First-principles data

When trigonal CoRu3 (space group P-3m1) is calculated with r2SCAN, the conventional cell volume is 310.6 Å³, the number of formula units Z is 6 and the volume per atom is 12.94 Å³.
We ran r2SCAN on monoclinic BaLuYTiO6 (space group Pc) and found that its cell volume V (20 atoms) is 264.6 Å³.
We ran r²SCAN+SOC on hexagonal Ta4TiN5 (space group P-6m2) and found that its unit cell volume (Z = 1) is 105.6 Å³.
We ran r²SCAN+D3(BJ)-ATM on trigonal Mg2ScAs2 (space group P-3m1) and found that its conventional cell volume (5 atoms) is 102.4 Å³.
When monoclinic W2NbMo5 (space group C2/m) is calculated with HSE06, the volume of the unit cell (16 atoms) is 252.1 Å³.
When MgCu4Sn-type MgYNi4 is calculated with mBEEF, the conventional cell volume (Z = 4) is 333.3 Å³.
We ran PBEsol on tetragonal WS (space group I41md) and found that its unit cell volume is 113.3 Å³ and its number of atoms in the cell is 8.
When tetragonal ordered In0.5Al0.5Bi (space group P-4m2) is calculated with PET-MAD-S 1.6 (machine-learned potential), the conventional cell volume is 140.7 Å³, the number of atoms in the cell is 4 and the volume per atom is 35.18 Å³.
When monoclinic Hf3Au4Al2 (space group C2/m) is calculated with r2SCAN, the unit cell volume is 322.7 Å³, the number of atoms in the cell is 18 and the volume per atom is 17.93 Å³.
When trigonal RuCoNiSi6 (space group P3m1) is calculated with PBEsol, the volume of the unit cell (9 atoms) is 120.3 Å³.
When TiWAl (space group P-6m2) is calculated with PBE, the conventional cell volume is 48.06 Å³ and the number of atoms in the cell is 3.
When rhombohedral Hf3V2N5 (space group R-3m) is calculated with SevenNet-0 (machine-learned potential), the unit cell volume (hexagonal axes, Z = 3) is 309.7 Å³.
When hexagonal Ti4Al3 (space group P6/mmm) is calculated with r²SCAN+rVV10, the unit cell volume is 112.5 Å³ and the number of atoms in the cell is 7.
When rhombohedral Na2SiSO6 (space group R3) is calculated with SevenNet-0 (machine-learned potential), the unit cell volume (hexagonal axes) is 301.3 Å³ and the number of formula units Z is 3.
When monoclinic NaAg2TcBr8 (space group P2/m) is calculated with r²SCAN+rVV10, the unit cell volume is 327.7 Å³ and the number of formula units Z is 1.
When CaCuF4 (space group I41/a) is calculated with r2SCAN, the unit cell volume (24 atoms) is 305.5 Å³ and the volume per atom is 12.73 Å³.